Simulation summary

RbFeF5 (Immm) | r²SCAN+U | total spin moment 0.00 μB per formula unit
Ba3CaFe2O9 (P-3m1) | PBEsol+SOC | total spin moment 0.00 μB per formula unit
L21 Co2MnSi | r²SCAN | net magnetic moment 5.0 μB/formula unit
SrMgAsF (P4/nmm) | r²SCAN+rVV10 | magnetic moment 0.00 μB/formula unit
VReO6 (R3) | r²SCAN+U | total magnetic moment per formula unit 0.00 μB
PtSi2 (Fm-3m) | r²SCAN | magnetic moment per formula unit 0.00 μB
half-Heusler ThRhSb | HSE | magnetic moment per formula unit 0.00 μB
CsRbEu2Bi2 (P4mm) | r²SCAN+rVV10 | total spin moment 14.00 μB/formula unit
VSeTe (P3m1) | LDA | magnetic moment 1.03 μB per formula unit
CaWMnP2 (I-4m2) | r²SCAN (remark: doubtful: it relaxed to a cell whose proportions differ from the given one's by over 8%; another spin order may be lower) | magnetic moment 3.02 μB per formula unit
Zn2GeSe4 (I-4) | r²SCAN | magnetic moment 0.00 μB per formula unit
ScZrTe2 (P63/mmc) | r²SCAN | total spin moment per formula unit 0.00 μB
BaTiSe3 (P63/mmc) | r²SCAN | total spin moment per formula unit 0.00 μB
Fe13Sn3 (Pm-3m) | r²SCAN | total magnetization per formula unit 33.87 Bohr magnetons
FeNi3B4 (Pm) | optB88-vdW | total magnetization per formula unit 0.49 Bohr magnetons
FeCrO4 (P2/c) | r²SCAN+U | total spin moment 0.00 μB per formula unit